rock-salt tantalum carbide by PET-OMat-S (machine-learned potential) -> cell volume V (Z = 4) 89.77 Å³, volume per atom 11.22 Å³
NaFeP$_2$O$_7$ in P2$_1$ by PBE+U -> cell volume V 276.5 Å³, number of formula units Z 2